DFT results

Ruddlesden–Popper Sr3Sn2O7 in Cmc21 by r2SCAN → lattice contribution to the thermal conductivity along a at room temperature (Boltzmann transport, r2SCAN functional) 2.04 W/(m·K), BTE-calculated b-direction phonon thermal conductivity κ_ph at room temperature in r2SCAN 2.38 W/(m·K), lattice thermal conductivity along the c axis at room temperature (BTE, r2SCAN) 2.79 W/(m·K), mean free path above which phonons carry half of the heat at room temperature (Boltzmann transport, r²SCAN) 25.5 nm, κ_L (avg., isotopically pure, 300 K, r2SCAN-BTE) 2.41 W/(m·K), relative weight of four-phonon processes in the scattering of heat-conducting phonons at room temperature (r2SCAN Boltzmann transport) 14.5 %
Y3GaS6 in Cmc21 by r2SCAN+rVV10 → lattice contribution to the thermal conductivity along a at room temperature (Boltzmann transport, r2SCAN functional) 4.45 W/(m·K), BTE-calculated b-direction phonon thermal conductivity κ_ph at room temperature in r2SCAN 3.24 W/(m·K), lattice thermal conductivity along the c axis at room temperature (BTE, r2SCAN) 4.52 W/(m·K), mean free path above which phonons carry half of the heat at room temperature (Boltzmann transport, r²SCAN) 60.8 nm, κ_L (avg., isotopically pure, 300 K, r2SCAN-BTE) 4.08 W/(m·K), relative weight of four-phonon processes in the scattering of heat-conducting phonons at room temperature (r2SCAN Boltzmann transport) 4.2 %